DFT results

PbMgLi2 (space group Fm-3m, #225) / DFT (PBEsol) / unit cell volume (Z = 4) 306.0 Å³
germanium dioxide (space group Pnma, #62) / r2SCAN meta-GGA (remark: doubtful: it relaxed to a cell whose proportions differ from the given one's by over 8%) / volume of the conventional unit cell 144.5 Å³ / number of formula units Z 4 / volume per atom 12.04 Å³
orthorhombic perovskite GaSmO3 / DFT (PBE) / cell volume 235.0 Å³ / number of formula units Z 4 / volume per atom 11.75 Å³
tetragonal thallium monoselenide / BEEF-vdW / unit cell volume (Z = 8) 503.2 Å³ / volume per atom 31.45 Å³
AlMoNb2 (space group P42/mmc, #131) / HSEsol / unit cell volume (8 atoms) 128.6 Å³ / volume per atom 16.08 Å³
MgTi2O4 (space group Cmcm) / HISS (remark: doubtful: it relaxed to a cell whose proportions differ from the given one's by over 8%) / unit cell volume 269.8 Å³ / number of formula units Z 4
Cu12Ti2O (space group P-3, #147) / r2SCAN meta-GGA / unit cell volume (45 atoms) 522.9 Å³
PtGe32Si31 (space group P-43m, #215) / r2SCAN meta-GGA / unit cell volume 1366 Å³ / number of atoms in the cell 64 / volume per atom 21.34 Å³
GaZn2Nb (space group P4/mmm, #123) / BEEF-vdW / cell volume V (Z = 1) 62.21 Å³ / volume per atom 15.55 Å³
C14H13NO6 (space group P-1, #2) / r2SCAN+rVV10 / volume of the conventional unit cell 599.8 Å³ / number of formula units Z 2
BiBa3Sb2O9 (space group P-3m1, #164) / r2SCAN meta-GGA / unit cell volume 234.5 Å³ / number of atoms in the cell 15
ordered Pd3Te0.5Se1.5 (space group R3, #146) / PET-OMat-S (machine-learned potential) / cell volume (hexagonal axes, 30 atoms) 599.7 Å³